DFT results

* HgGa4As4Se [R3m]: r²SCAN+rVV10, harmonic band-edge frequency ratio f_upper/f_lower of the first phononic bandgap calculated with r2SCAN (1 if no gap exists) 1, phonon zero-point energy computed with the r2SCAN functional 30.9 meV per atom, vibrational entropy S_vib at 298 K (r2SCAN) 361 J/(mol K)
* Rb3P6N11 [P4132]: r2SCAN average atomic volume at room temperature 14.74 Å3/atom, density ρ at room temperature 3.36 g/cm3, static-lattice bulk modulus 70 GPa, bulk modulus K at T = 0 K 67 GPa, bulk modulus K at room temperature 66 GPa, isobaric heat capacity at room temperature 300 J/(mol K)
* CrSnS2 [Cm]: r²SCAN+rVV10 formation energy relative to the convex hull 59 meV per atom, cohesive energy (E_coh) 4.07 eV/atom, DOS at EF 0.26 per eV per atom, band value of the electronic specific heat coefficient 2.48 mJ/(mol K²), density ρ 4.84 g/cm3, formation energy with SOC -0.730 eV/atom
* PtCo2Si2 [P4/mbm]: r2SCAN formation energy relative to the convex hull 124 meV per atom, cohesive energy (E_coh) 5.29 eV/atom, DOS at EF 0.43 per eV per atom, band value of the electronic specific heat coefficient 5.05 mJ/(mol K²), density ρ 10.51 g/cm3, formation energy with SOC -0.383 eV/atom
* Ho [R-3m]: r2SCAN formation energy relative to the convex hull 0.0 meV per atom, DOS at EF 0.73 per eV per atom, band value of the electronic specific heat coefficient 1.72 mJ/(mol K²), density ρ 8.73 g/cm3, net magnetisation without the 4f contribution 0.00 μB per formula unit; vs measured: Ho (P63/mmc): Sommerfeld coefficient = 2.1 mJ/(mol K²), density = 8795 kg/m³ (298 K)
* TiHf3CN3 [Pmmm]: PBEsol minimum optical phonon frequency ω_min at the Γ point (imaginary modes negative) 124.4 cm^-1, average linear thermal expansion coefficient at room temperature 6.429 ×10⁻⁶ K⁻¹, Grüneisen parameter at room temperature 1.853, constant-pressure heat capacity (Cp) at room temperature 157.04 J/(mol K), entropy at 298.15 K 160.88 J/(mol K)
* NpNa3O4 [Fmmm]: r2SCAN CV at 50 K 27.2 J/(mol K), CV at 100 K 78.4 J/(mol K), CV at 200 K 143.2 J/(mol K), CV at 298 K 168.8 J/(mol K), CV at 600 K 190.4 J/(mol K), CV at 1000 K 196.0 J/(mol K)
* Al2CuRh [Cmme]: r2SCAN formation energy relative to the convex hull 0.0 meV per atom, cohesive energy (E_coh) 4.88 eV/atom, DOS at EF 0.08 per eV per atom, band value of the electronic specific heat coefficient 0.76 mJ/(mol K²), density ρ 6.95 g/cm3
* Ca2Au3Al4Si [P-4m2]: r2SCAN formation energy relative to the convex hull 60 meV per atom, cohesive energy (E_coh) 3.94 eV/atom, DOS at EF 0.40 per eV per atom, band value of the electronic specific heat coefficient 9.5 mJ/(mol K²), density ρ 6.79 g/cm3, formation energy with SOC -0.619 eV/atom
* Pu2UYN4 [P2/m]: r2SCAN formation energy relative to the convex hull 0.0 meV per atom, cohesive energy (E_coh) 6.09 eV/atom, DOS at EF 0.40 per eV per atom, band value of the electronic specific heat coefficient 7.60 mJ/(mol K²), density ρ 12.04 g/cm3, formation energy with SOC -1.707 eV/atom
* YbH2P2O7 [C2/c]: r2SCAN formation energy relative to the convex hull 66 meV per atom, cohesive energy (E_coh) 5.06 eV/atom, DOS at EF 0.08 per eV per atom, band value of the electronic specific heat coefficient 2.3 mJ/(mol K²), density ρ 3.97 g/cm3, formation energy with SOC -2.266 eV/atom
* Mg3Ag2Al7 [R-3m]: r2SCAN formation energy relative to the convex hull 83 meV per atom, cohesive energy (E_coh) 3.00 eV/atom, DOS at EF 0.32 per eV per atom, band value of the electronic specific heat coefficient 9.0 mJ/(mol K²), density ρ 3.61 g/cm3
* CoPt8Cu2 [C2/m]: r2SCAN formation energy relative to the convex hull 32 meV per atom, cohesive energy (E_coh) 5.38 eV/atom, DOS at EF 0.81 per eV per atom, band value of the electronic specific heat coefficient 20.9 mJ/(mol K²), density ρ 18.32 g/cm3, formation energy with SOC -0.100 eV/atom
* Ru3Mo5 [Cmmm]: PBEsol+DMFT electronic specific heat coefficient 22.448 mJ/(mol K²)
* NaBH4 [Pnma]: r2SCAN vibrational entropy at 50 K 6.0 J/(mol K), vibrational entropy at 100 K 23.4 J/(mol K), vibrational entropy at 200 K 57.0 J/(mol K), vibrational entropy at 298 K 82.8 J/(mol K), vibrational entropy at 600 K 141.6 J/(mol K), vibrational entropy at 1000 K 197.4 J/(mol K); vs measured: NaBH4 (Fm-3m): standard entropy = 101.3 J/(mol K) (298 K)
* AlLa2Se5 [Cm]: PET-MAD, harmonic, on a structure that the potential relaxed and DFT didn't MLIP ratio of the top to the bottom of the first phonon gap (1 if gapless) 1.33, zero-point energy from a machine-learned potential 26.8 meV per atom, harmonic lattice entropy at 298 K from ML force field phonons 310.4 J/(mol K)
* Bi2Ag2La [Cmcm]: r²SCAN+rVV10 formation energy relative to the convex hull 32 meV per atom, cohesive energy (E_coh) 3.66 eV/atom, DOS at EF 0.26 per eV per atom, band value of the electronic specific heat coefficient 3.10 mJ/(mol K²), density ρ 9.93 g/cm3, formation energy with SOC -0.518 eV/atom
* Ga2AuV [P4/mmm]: r2SCAN formation energy relative to the convex hull 46 meV per atom, cohesive energy (E_coh) 3.66 eV/atom, DOS at EF 0.36 per eV per atom, band value of the electronic specific heat coefficient 3.36 mJ/(mol K²), density ρ 10.43 g/cm3, formation energy with SOC -0.227 eV/atom
* Sc5Sn2Bi2 [Cmce]: r2SCAN formation energy relative to the convex hull 1 meV per atom, cohesive energy (E_coh) 4.26 eV/atom, DOS at EF 0.61 per eV per atom, band value of the electronic specific heat coefficient 12.96 mJ/(mol K²), density ρ 6.55 g/cm3, formation energy with SOC -0.776 eV/atom
* Ni6Mg2B [Fm-3m]: r2SCAN formation energy relative to the convex hull 8 meV per atom, cohesive energy (E_coh) 4.40 eV/atom, DOS at EF 0.78 per eV per atom, band value of the electronic specific heat coefficient 16.47 mJ/(mol K²), density ρ 6.79 g/cm3
* a-Zr23.1Ba15.4O61.5: r²SCAN+rVV10 (remark: a learned potential made the glass) vibrational contribution to the entropy at room temperature 2.87 k_B per atom, ZPVE 58.0 meV per atom
* PdPbAg2Cl8 [P2/m]: r²SCAN+rVV10 formation energy relative to the convex hull 52 meV per atom, cohesive energy (E_coh) 2.85 eV/atom, DOS at EF 0.10 per eV per atom, band value of the electronic specific heat coefficient 2.6 mJ/(mol K²), density ρ 4.60 g/cm3, formation energy with SOC -0.791 eV/atom
* AlAu4Mg2Sr [R-3m]: r2SCAN formation energy relative to the convex hull 87 meV per atom, cohesive energy (E_coh) 3.41 eV/atom, DOS at EF 0.40 per eV per atom, band value of the electronic specific heat coefficient 7.52 mJ/(mol K²), density ρ 9.54 g/cm3, formation energy with SOC -0.605 eV/atom
* Cr3O6H [Cm]: r²SCAN+U formation energy relative to the convex hull 3 meV per atom, DOS at EF 0.17 per eV per atom, band value of the electronic specific heat coefficient 4.0 mJ/(mol K²), density ρ 4.55 g/cm3
* TaFeSr2O6 [P21/c]: r²SCAN+U vibrational entropy at 50 K 16 J/(mol K), vibrational entropy at 100 K 62 J/(mol K), vibrational entropy at 200 K 154 J/(mol K), vibrational entropy at 298 K 228 J/(mol K), vibrational entropy at 600 K 382 J/(mol K), vibrational entropy at 1000 K 505 J/(mol K)
* Pd3CoSe6 [R-3]: PBEsol+DMFT electronic specific heat coefficient 12.13 mJ/(mol K²)
* a-Ti22.6Hf6.5Y5.1O65.8: r²SCAN+rVV10 (remark: a learned potential made the glass) vibrational contribution to the entropy at room temperature 2.19 k_B per atom, ZPVE 71.9 meV per atom
* MnTi3 [Immm]: r²SCAN, harmonic band-edge frequency ratio f_upper/f_lower of the first phononic bandgap calculated with r2SCAN (1 if no gap exists) 1, phonon zero-point energy computed with the r2SCAN functional 38.9 meV per atom, vibrational entropy S_vib at 298 K (r2SCAN) 108.4 J/(mol K)
* Sn2Ag3Si3P6 [I-43m]: r2SCAN vibrational entropy at 50 K 50 J/(mol K), vibrational entropy at 100 K 141 J/(mol K), vibrational entropy at 200 K 295 J/(mol K), vibrational entropy at 298 K 410 J/(mol K), vibrational entropy at 600 K 637 J/(mol K), vibrational entropy at 1000 K 812 J/(mol K)
* Pt15Fe4Mn [P4/mmm]: r2SCAN formation energy relative to the convex hull 2 meV per atom, cohesive energy (E_coh) 5.70 eV/atom, DOS at EF 0.76 per eV per atom, band value of the electronic specific heat coefficient 36.0 mJ/(mol K²), density ρ 18.08 g/cm3, formation energy with SOC -0.321 eV/atom
* GaHo3O6 [Cmc21]: r2SCAN CV at 50 K 34 J/(mol K), CV at 100 K 86 J/(mol K), CV at 200 K 159 J/(mol K), CV at 298 K 197 J/(mol K), CV at 600 K 234 J/(mol K), CV at 1000 K 243 J/(mol K)
* ScBaS2F [P4/mmm]: r2SCAN vibrational entropy at 50 K 17.5 J/(mol K), vibrational entropy at 100 K 52.5 J/(mol K), vibrational entropy at 200 K 114.0 J/(mol K), vibrational entropy at 298 K 157.5 J/(mol K), vibrational entropy at 600 K 240.5 J/(mol K), vibrational entropy at 1000 K 303.0 J/(mol K)